Simulation summary

## thorium antimonide ThSb2 (P4/nmm, tetragonal)
r2SCAN+rVV10 results
bulk modulus: 80 GPa

## HfTi2N2 (Immm), at 10 GPa
PBEsol+DMFT results
largest lasting moment of a d shell in the paramagnet: 0.070 μB
largest instantaneous moment of a d shell: 1.503 μB
mass enhancement of the quasiparticles: 1.134

## intermetallic Sr2Mg12Zn7 (P-6, hexagonal)
r2SCAN meta-GGA results
energy of formation: -0.11 eV per atom

## GeI2 on WTeSe
r2SCAN+rVV10 results
binding energy: 13.4 meV/Å²
spacing: 3.62 Å
interface dipole: -0.0658 eV